Calculated properties

Sn2(BF4)F3 (Pnma) was studied in r2SCAN+rVV10, where its stiffness matrix element C$_{44}$ equals 2.4 GPa, its stiffness matrix element C$_{55}$ equals 11.0 GPa and its stiffness matrix element C$_{66}$ equals 4.5 GPa.
Within r2SCAN+U and HSE06, SrCoTeO5 (C2/c) is found to have a frequency ω of the strongest infrared-active mode of 278 cm^-1, a highest infrared intensity among the vibrational modes of 864 km/mol, a total intensity of the IR-active modes of 5293 km/mol and a highest polar longitudinal optical phonon frequency of 780 cm^-1.
Pd$_{4}$Ni$_{4}$Pt (#139) was studied in HISS, where its net magnetization equals 0.53 μB/atom.
CoRuP$_{2}$ (#4) was studied in DFT (r2SCAN), where its calculated density equals 7.37 g/cm³, its decomposition energy ΔE$_{d}$ (compound minus competing phases) equals 1 meV atom⁻¹, its cohesive energy E$_{c}$ equals 5.04 eV atom⁻¹ and its density of states at the Fermi energy equals 0.20 per eV per atom.
Within r2SCAN+U, ZnCoGeO4 (P4122) (at 600 K) is found to have a κ$_{lat}$ (a axis) of 7.5 W/mK, a lattice thermal conductivity κ$_{l}$ in the b direction of 7.5 W/mK and a c-axis lattice thermal conductivity of 7.9 W/mK.
Mg$_{2}$Co$_{3}$Ga (#194) was studied in DFT (r2SCAN), where its bulk modulus B$_{0}$ equals 117 GPa.
Within B3LYP, chalcopyrite ZnSnP2 (I-42d) is found to have a calculated energy band gap of 1.62 eV. Measurements on ZnSnP2 (I-42d) find a band gap of 1.66 eV (chalcopyrite, at Γ).
Within r2SCAN+rVV10, SrRhBi$_{2}$ (#129) (remark: the magnetic order is undecided) is found to have a largest site-resolved magnetic moment of 0.35 μB, a J$_{s}$ of 0.04 T, an abs((N_↑ − N_↓)/(N_↑ + N_↓)) at E$_{F}$ of 9 % and an energy change from FM to the most stable non-FM ordering of 0.4 meV per magnetic atom.